First-principles data

Crystal & Space group & Method & Remark & Result \\
\hline
P63/mmc Ti(10-11) on Fm-3m LiBr(100) & - & r2SCAN+rVV10 & - & minimum atom–atom distance between film and substrate 2.76 angstrom; interface dipole barrier 1.67 eV \\
orthorhombic Ca$_{2}$NbO$_{3}$N & Cmc2$_{1}$, orthorhombic & r2SCAN shifted to the HSE06 gap & - & direct optical absorption onset E$_{onset}$ at 1 μm⁻¹ 4.46 eV; calculated absorption onset relative to the band gap 0.09 eV; direct optical absorption onset E$_{onset}$ at 10 μm⁻¹ 4.53 eV; α$_{dir}$(589 nm) 0.00 per μm; ideal solar cell efficiency for a 0.5 μm thick absorber with direct absorption only 0.0 % \\
HP-Bi$_{2}$O$_{3}$ & P31c, trigonal & r²SCAN & signs depend on the cell's orientation & piezoelectric coefficient d$_{11}$ 9.9 pC/N; piezoelectric coefficient d$_{15}$ -34.6 pC/N; piezoelectric coefficient d$_{31}$ -8.1 pC/N; piezoelectric coefficient d$_{33}$ 15.3 pC/N \\
orthorhombic BaPdPtAl$_{5}$ & Imm2, orthorhombic & r²SCAN & - & N(E$_{F}$) 0.28 per eV per atom \\